Calculated properties

- RhSr$_3$Sb$_3$ [C2/m]: r2SCAN+rVV10 energy above the ground-state hull 107 meV per atom, atomisation energy per atom 3.84 eV per atom, electronic DOS g(E$_F$) 0.44 per eV per atom, bare electronic specific heat coefficient γ 7.28 mJ/(mol K²), calculated density 5.74 g cm⁻³, DFT+SOC formation energy -0.979 eV per atom